Calculated properties

[r2SCAN] Co1 Ga4 La1 Ni2 [R3̄m]: zz component of the La electric-field-gradient tensor in its principal axis system = 4.12 ×10²¹ V/m², EFG asymmetry parameter η at the La site = 0.04, La quadrupolar coupling constant CQ (absolute value) = 20.5 MHz, max. NQR freq. (La) = 4.40 MHz, zz component of the Co electric-field-gradient tensor in its principal axis system = 0.43 ×10²¹ V/m², EFG asymmetry parameter η at the Co site = 0.38
[r2SCAN] Ba1 Eu2 F8 [C2/m]: zz component of the Ba electric-field-gradient tensor in its principal axis system = 4.63 ×10²¹ V/m², EFG asymmetry parameter η at the Ba site = 0.05, Ba quadrupolar coupling constant CQ (absolute value) = 26.4 MHz, max. NQR freq. (Ba) = 13.2 MHz
[r2SCAN+U] usovite-type Ba₂CaCoV₂F₁₄: zz component of the V electric-field-gradient tensor in its principal axis system = -9.08 ×10²¹ V/m², EFG asymmetry parameter η at the V site = 0.29, V quadrupolar coupling constant CQ (absolute value) = 11.4 MHz, max. NQR freq. (V) = 2.42 MHz
[r2SCAN] Al1 Li2 O4 Tl1 [I4̄2m]: zz component of the Al electric-field-gradient tensor in its principal axis system = 0.043 ×10²¹ V/m², EFG asymmetry parameter η at the Al site = 0.00, Al quadrupolar coupling constant CQ (absolute value) = 0.153 MHz, max. NQR freq. (Al) = 0.046 MHz, zz component of the O electric-field-gradient tensor in its principal axis system = 8.61 ×10²¹ V/m², EFG asymmetry parameter η at the O site = 0.36
[r2SCAN] Al4 Mg1 Pd3 Y2 [P4̄m2]: zz component of the Y electric-field-gradient tensor in its principal axis system = 5.53 ×10²¹ V/m², EFG asymmetry parameter η at the Y site = 0.30, zz component of the Mg electric-field-gradient tensor in its principal axis system = -0.45 ×10²¹ V/m², EFG asymmetry parameter η at the Mg site = 0.00, Mg quadrupolar coupling constant CQ (absolute value) = 2.15 MHz, max. NQR freq. (Mg) = 0.644 MHz
[r2SCAN] W2RhIr2B5 [Imm2]: zz component of the W electric-field-gradient tensor in its principal axis system = 11.4 ×10²¹ V/m², EFG asymmetry parameter η at the W site = 0.50, zz component of the Rh electric-field-gradient tensor in its principal axis system = -6.10 ×10²¹ V/m², EFG asymmetry parameter η at the Rh site = 0.80
[r2SCAN] Co5 P3 Y1 [Pnma]: zz component of the Y electric-field-gradient tensor in its principal axis system = -1.73 ×10²¹ V/m², EFG asymmetry parameter η at the Y site = 0.81
[r2SCAN] YMgCu10 [Pmmm]: zz component of the Y electric-field-gradient tensor in its principal axis system = 5.67 ×10²¹ V/m², EFG asymmetry parameter η at the Y site = 0.10, zz component of the Mg electric-field-gradient tensor in its principal axis system = 1.69 ×10²¹ V/m², EFG asymmetry parameter η at the Mg site = 0.07, Mg quadrupolar coupling constant CQ (absolute value) = 8.12 MHz, max. NQR freq. (Mg) = 2.44 MHz
[r2SCAN] Au1 Ir1 N1 Sr2 [P4/mmm]: zz component of the Sr electric-field-gradient tensor in its principal axis system = -9.12 ×10²¹ V/m², EFG asymmetry parameter η at the Sr site = 0.21, Sr quadrupolar coupling constant CQ (absolute value) = 67.3 MHz, max. NQR freq. (Sr) = 11.2 MHz, zz component of the N electric-field-gradient tensor in its principal axis system = -4.18 ×10²¹ V/m², EFG asymmetry parameter η at the N site = 0.00
[r2SCAN] Y2WO6 [P42/mnm]: zz component of the Y electric-field-gradient tensor in its principal axis system = 6.17 ×10²¹ V/m², EFG asymmetry parameter η at the Y site = 0.28, zz component of the W electric-field-gradient tensor in its principal axis system = 11.6 ×10²¹ V/m², EFG asymmetry parameter η at the W site = 0.43
[r2SCAN] TaCoIr [C2/m]: zz component of the Ta electric-field-gradient tensor in its principal axis system = 4.15 ×10²¹ V/m², Ta quadrupolar coupling constant CQ (absolute value) = 318 MHz, max. NQR freq. (Ta) = 68.2 MHz
[r2SCAN+rVV10] In1 K2 Li1 P2 [Ibam]: zz component of the P electric-field-gradient tensor in its principal axis system = -5.62 ×10²¹ V/m², EFG asymmetry parameter η at the P site = 0.16
[r2SCAN+U] Mn2 O9 Sr3 V1 [P2/c]: zz component of the Mn electric-field-gradient tensor in its principal axis system = -2.14 ×10²¹ V/m², EFG asymmetry parameter η at the Mn site = 0.38, Mn quadrupolar coupling constant CQ (absolute value) = 17.1 MHz, max. NQR freq. (Mn) = 4.99 MHz, zz component of the V electric-field-gradient tensor in its principal axis system = 1.03 ×10²¹ V/m², EFG asymmetry parameter η at the V site = 0.68
[r2SCAN] Ga2 La5 Rh1 [Pbam]: zz component of the Rh electric-field-gradient tensor in its principal axis system = 16.2 ×10²¹ V/m², EFG asymmetry parameter η at the Rh site = 0.47, zz component of the Ga electric-field-gradient tensor in its principal axis system = 2.27 ×10²¹ V/m², EFG asymmetry parameter η at the Ga site = 0.58, Ga quadrupolar coupling constant CQ (absolute value) = 9.37 MHz, max. NQR freq. (Ga) = 4.94 MHz
[r2SCAN] Cs3 F8 Re1 [P6₃mc]: zz component of the Cs electric-field-gradient tensor in its principal axis system = -4.09 ×10²¹ V/m², EFG asymmetry parameter η at the Cs site = 0.10, Cs quadrupolar coupling constant CQ (absolute value) = 0.339 MHz, max. NQR freq. (Cs) = 0.073 MHz, zz component of the Re electric-field-gradient tensor in its principal axis system = 13.5 ×10²¹ V/m², EFG asymmetry parameter η at the Re site = 0.00
[r2SCAN] O3 Pb1 Zr1 [Cm]: zz component of the Zr electric-field-gradient tensor in its principal axis system = 3.75 ×10²¹ V/m², EFG asymmetry parameter η at the Zr site = 0.42, Zr quadrupolar coupling constant CQ (absolute value) = 16.0 MHz, max. NQR freq. (Zr) = 4.63 MHz